DFT results

According to DFT-r2SCAN, Pr5Ge3C in P6_3/mcm has an average volume of praseodymium atoms by Bader partitioning of 22.6 Å3, an average volume of germanium atoms by Bader partitioning of 34.9 Å3 and an average volume of carbon atoms by Bader partitioning of 18.6 Å3.
At the r2SCAN+rVV10 level, K2TlAs in Pbcm shows an average volume of potassium atoms by Bader partitioning of 23.1 Å3, an average volume of thallium atoms by Bader partitioning of 37.6 Å3 and an average volume of arsenic atoms by Bader partitioning of 44.8 Å3.
According to r2SCAN+rVV10, C8H2Cl2O4Zn in P2_1/c has an average volume of zinc atoms by Bader partitioning of 10.2 Å3, an average volume of hydrogen atoms by Bader partitioning of 6.4 Å3, an average volume of carbon atoms by Bader partitioning of 8.5 Å3, an average volume of oxygen atoms by Bader partitioning of 14.7 Å3 and an average volume of chlorine atoms by Bader partitioning of 31.9 Å3.
According to r2SCAN+U, Ca3Cu3(PO4)4 in P2_1/c has an average volume of calcium atoms by Bader partitioning of 12.2 Å3, an average volume of copper atoms by Bader partitioning of 9.9 Å3, an average volume of phosphorus atoms by Bader partitioning of 2.8 Å3 and an average volume of oxygen atoms by Bader partitioning of 15.0 Å3.
At the DFT-r2SCAN level, Nb14MoIr in P4/mmm shows an average volume of niobium atoms by Bader partitioning of 16.9 Å3, an average volume of molybdenum atoms by Bader partitioning of 19.2 Å3 and an average volume of iridium atoms by Bader partitioning of 23.3 Å3.
According to DFT-r2SCAN, Dy2Ru3Ge5 in Ibam has an average volume of dysprosium atoms by Bader partitioning of 16.2 Å3, an average volume of ruthenium atoms by Bader partitioning of 18.9 Å3 and an average volume of germanium atoms by Bader partitioning of 17.0 Å3.
At the DFT-r2SCAN level, WFe22B6 in F-43m shows an average volume of tungsten atoms by Bader partitioning of 15.4 Å3, an average volume of iron atoms by Bader partitioning of 10.7 Å3 and an average volume of boron atoms by Bader partitioning of 8.7 Å3.
According to r2SCAN+U, Mn2Cm3Sb3O14 in R-3m has an average volume of manganese atoms by Bader partitioning of 10.6 Å3, an average Bader volume of Cm of 16.9 Å3, an average volume of antimony atoms by Bader partitioning of 9.0 Å3 and an average volume of oxygen atoms by Bader partitioning of 13.3 Å3.
At the DFT-r2SCAN level, CuAg12Au3 in P4/mmm shows an average volume of copper atoms by Bader partitioning of 13.5 Å3, an average volume of silver atoms by Bader partitioning of 16.5 Å3 and an average volume of gold atoms by Bader partitioning of 19.8 Å3.
According to DFT-r2SCAN, Eu(ClO4)3 in P6_3/m has an average volume of europium atoms by Bader partitioning of 14.8 Å3, an average volume of chlorine atoms by Bader partitioning of 5.2 Å3 and an average volume of oxygen atoms by Bader partitioning of 15.1 Å3.
At the DFT-r2SCAN level, Y5MgRh4 in P4/mmm shows an average volume of yttrium atoms by Bader partitioning of 16.0 Å3, an average volume of magnesium atoms by Bader partitioning of 26.8 Å3 and an average volume of rhodium atoms by Bader partitioning of 27.1 Å3.
According to r2SCAN+rVV10, Sc(NH3)Br3 in P-1 has an average volume of scandium atoms by Bader partitioning of 10.1 Å3, an average volume of nitrogen atoms by Bader partitioning of 16.9 Å3, an average volume of hydrogen atoms by Bader partitioning of 3.9 Å3 and an average volume of bromine atoms by Bader partitioning of 38.0 Å3.